HSE06 gives the cesium silver gold telluride Cs2AgAuTe2 [Amm2] a unit cell volume of 451.1 Å³ and a number of atoms in the cell of 12.
HSE06 gives In4As3P [Cm] a unit-cell volume of 444.2 Å³ and a number of atoms in the cell of 16.
PBEsol predicts that the scandium titanium oxide Sc2TiO [P63/mmc] has a volume of the conventional unit cell of 124.1 Å³, a number of formula units Z of 2 and a volume per atom of 15.52 Å³.
r²SCAN gives ErHf2Os3 intermetallic [P4/mmm] a conventional cell volume (6 atoms) of 105.7 Å³.
r²SCAN gives the niobium oxide Nb2O5 [P2/m] a conventional cell volume of 96.67 Å³, a number of atoms in the cell of 7 and a volume per atom of 13.81 Å³.
r²SCAN predicts that ScHf2NbCo8 intermetallic [R3m] has a volume of the conventional unit cell (hexagonal axes) of 483.1 Å³ and a number of formula units Z of 3.
r²SCAN gives the scandium aluminum oxide Sc2AlO [P63/mmc] a volume of the conventional unit cell (8 atoms) of 125.0 Å³.
r²SCAN predicts that Y5PS4 [I4/m] has a volume of the conventional unit cell of 429.6 Å³, a number of formula units Z of 2 and a volume per atom of 21.48 Å³.
SevenNet-0 (machine-learned potential) predicts that the hafnium selenide HfSe2 [P21/c] has a volume of the conventional unit cell (Z = 4) of 280.2 Å³ and a volume per atom of 23.35 Å³.
r²SCAN gives Tl2As2SnS6 [P-3] a conventional cell volume (11 atoms) of 285.2 Å³.
r2SCAN+rVV10 gives the cesium potassium iodide Cs5K3I8 [R-3m] a cell volume V (hexagonal axes, 48 atoms) of 2463 Å³.
MACE-MPA-0 (machine-learned potential) predicts that PtCu2 intermetallic [P21/m] has a volume of the unit cell (6 atoms) of 80.23 Å³.
LDA predicts that Hg2Cd3S2Te3 [Imm2] has a unit-cell volume (20 atoms) of 590.5 Å³ and a volume per atom of 29.53 Å³.
SevenNet-l3i5 (machine-learned potential) predicts that Pd has a cell volume V (4 atoms) of 61.85 Å³ and a volume per atom of 15.46 Å³.
PBE+D3 predicts that lawrencite (FeCl2) (remark: D3 may have made this false) has a unit-cell volume (hexagonal axes, Z = 3) of 185.0 Å³.
r2SCAN+rVV10 gives the manganese iron antimonide Mn4Fe3Sb3 [P-3m1] a conventional cell volume (80 atoms) of 1407 Å³.
MACE-MPA-0 (machine-learned potential) gives double perovskite TaInBa2O6 a volume of the unit cell (Z = 4) of 591.4 Å³.
r2SCAN+rVV10 predicts that the vanadium gallium carbide V2GaC [R-3m] has a unit cell volume (hexagonal axes, Z = 3) of 141.8 Å³.
r²SCAN gives U2CS [C2/m] a volume of the unit cell of 149.7 Å³ and a number of atoms in the cell of 8.
r2SCAN+rVV10 gives In14MnGeTe8Se16 [Cm] a unit cell volume of 2655 Å³ and a number of atoms in the cell of 80.
EAM (force field) gives Ag3Cu [Pmmn] a unit-cell volume of 128.7 Å³ and a number of atoms in the cell of 8.
PBE+D3(BJ) gives MoReS3Se [P3m1] a volume of the conventional unit cell (6 atoms) of 106.7 Å³.
optPBE-vdW gives the zinc aluminum hafnium nitride ZnAl2HfN4 [I-42m] a cell volume V (16 atoms) of 194.9 Å³.
HSE06+D3 gives PN9 [R-3] a unit cell volume (hexagonal axes, Z = 6) of 963.9 Å³.
r²SCAN predicts that AgAl3O5 [P-6m2] has a unit cell volume (Z = 1) of 87.48 Å³.
r²SCAN predicts that spinel Rh2NiS4 has a unit cell volume of 910.0 Å³ and a number of atoms in the cell of 56.
optB88-vdW predicts that the strontium calcium telluride SrCaTe2 [P4/mmm] has a unit cell volume of 140.3 Å³ and a number of atoms in the cell of 4.
PBEsol predicts that IrAgCuGa intermetallic [F-43m] has a unit cell volume (16 atoms) of 222.3 Å³.
PBE predicts that the lead tin selenide PbSnSe2 [Pmm2] has a cell volume V of 117.1 Å³ and a number of atoms in the cell of 4.
PBE+U predicts that tetragonal scheelite BiVO4 [I41/a] has a cell volume V (Z = 4) of 314.9 Å³ and a volume per atom of 13.12 Å³.
GAM gives the indium gallium selenide InGa3Se4 [Pm-3m] a unit-cell volume of 199.7 Å³ and a number of atoms in the cell of 8.
PET-OMAD-S+D3(BJ) (machine-learned potential) predicts that Ag3AsS4 [Pmn21] has a unit cell volume of 327.5 Å³ and a number of formula units Z of 2.